DFT results

tetragonal GeO<sub>2</sub>, biaxially strained by -1.2% in the (001) plane by rigid-ion Morse (force field) → energy relative to the unstrained cell 4.422 meV/atom, mean in-plane stress, positive in tension -6.435 GPa
alpha-quartz SiO<sub>2</sub>, (0001)-plane biaxial strain: +1%, cell clamped out of plane by GGA-PBE → energy relative to the unstrained cell 0.547 meV/atom, mean in-plane stress, positive in tension 0.812 GPa
BeTe [F-43m], +0.8% biaxial strain in the (001) plane by LAK → energy relative to the unstrained cell 1.038 meV/atom, mean in-plane stress, positive in tension 0.878 GPa
fluorite-type Al<sub>2</sub>Pt, (110)-plane biaxial strain: +4.5%, cell clamped out of plane by MEAM (force field) → energy relative to the unstrained cell 54.65 meV/atom, mean in-plane stress, positive in tension 9.428 GPa
diamond (C), biaxially strained by +1% in the (001) plane by PBE+D3(BJ) → energy relative to the unstrained cell 3.907 meV/atom, mean in-plane stress, positive in tension 10.80 GPa
B6P [R-3m], +1.2% biaxial strain in the (0001) plane by PET-OMat-S (machine-learned potential) → energy relative to the unstrained cell 4.061 meV/atom, mean in-plane stress, positive in tension 6.051 GPa
SnZnAc<sub>2</sub> [No. 225], biaxially strained by +0.5% in the (001) plane by MACE-MPA-0 (machine-learned potential) → energy relative to the unstrained cell 0.183 meV/atom, mean in-plane stress, positive in tension 0.181 GPa
face-centered cubic Ir, strained +1.8% in shear between [001] and [110] by SevenNet-l3i5 (machine-learned potential) → energy relative to the unstrained cell 2.383 meV/atom, shear stress 2.923 GPa
ZnMgSe<sub>2</sub> [No. 166], biaxially strained by +2% in the (0001) plane by SevenNet-l3i5 (machine-learned potential) → energy relative to the unstrained cell 6.364 meV/atom, mean in-plane stress, positive in tension 2.451 GPa
L12 Rh<sub>3</sub>Hf, biaxially strained by -3.6% in the (001) plane by MACE-MPA-0 (machine-learned potential) → energy relative to the unstrained cell 38.16 meV/atom, mean in-plane stress, positive in tension -11.84 GPa
CaF<sub>2</sub> [No. 225], [001] axis strained uniaxially by +1.5% by PBE+D3 → energy relative to the unstrained cell 1.312 meV/atom, uniaxial stress, positive in tension 2.019 GPa
cubic TaKO<sub>3</sub>, biaxially strained by +1% in the (001) plane by PET-OMAD-S+D3(BJ) (machine-learned potential) → energy relative to the unstrained cell 3.777 meV/atom, mean in-plane stress, positive in tension 4.735 GPa
Zn<sub>3</sub>HgTe<sub>4</sub> [No. 156], (11-20)-plane biaxial strain: +3%, cell clamped out of plane by r²SCAN (remark: doubtful) → energy relative to the unstrained cell 17.20 meV/atom
GaScN<sub>2</sub> [No. 166], (0001)-plane biaxial strain: +2%, cell clamped out of plane by GGA-PBEsol → energy relative to the unstrained cell 13.59 meV/atom, mean in-plane stress, positive in tension 10.30 GPa
HfPtSi [F-43m], +1.5% biaxial strain in the (111) plane by rSCAN → energy relative to the unstrained cell 8.130 meV/atom, mean in-plane stress, positive in tension 4.631 GPa
wurtzite GaN [P63mc], -3% uniaxial strain along [0001] by Stillinger-Weber (force field) → energy relative to the unstrained cell 9.912 meV/atom, uniaxial stress, positive in tension -9.091 GPa
NiSi<sub>3</sub>P<sub>4</sub> [No. 121], biaxially strained by +2% in the (001) plane by GGA-PBEsol → energy relative to the unstrained cell 7.049 meV/atom, mean in-plane stress, positive in tension 3.235 GPa
wurtzite BP, (11-20)-plane biaxial strain: -3.6%, cell clamped out of plane by GFN1-xTB (tight binding) → energy relative to the unstrained cell 45.70 meV/atom, mean in-plane stress, positive in tension -18.37 GPa
zinc-blende GaAs [No. 216], uniaxial ε_[110] = +2.4%, ε<sub>⊥</sub> = 0 by GFN1-xTB (tight binding) → energy relative to the unstrained cell 4.166 meV/atom, uniaxial stress, positive in tension 2.232 GPa
SiSn [P-6m2], -2.4% biaxial strain in the (0001) plane by PBE+D3(BJ) → energy relative to the unstrained cell 14.88 meV/atom, mean in-plane stress, positive in tension -3.798 GPa
rock-salt BaSe [No. 225], (001)-plane biaxial strain: +2%, cell clamped out of plane by SCAN → energy relative to the unstrained cell 7.873 meV/atom, mean in-plane stress, positive in tension 1.812 GPa
3C-SiC, [110] axis strained uniaxially by -2% by GFN1-xTB (tight binding) → energy relative to the unstrained cell 5.071 meV/atom, uniaxial stress, positive in tension -7.246 GPa
cubic Na<sub>2</sub>S, biaxially strained by +1.5% in the (110) plane by PW91 → energy relative to the unstrained cell 1.303 meV/atom, mean in-plane stress, positive in tension 0.834 GPa
CoRuMoTi<sub>3</sub> [No. 99], biaxially strained by +1% in the (001) plane by MACE-MPA-0 (machine-learned potential) → energy relative to the unstrained cell 3.113 meV/atom, mean in-plane stress, positive in tension 3.397 GPa